Calculated properties

When Ni6GeSi2 in P-6 is calculated with AM05, the volume of the conventional unit cell is 98.47 Å³, the number of formula units Z is 1 and the volume per atom is 10.94 Å³.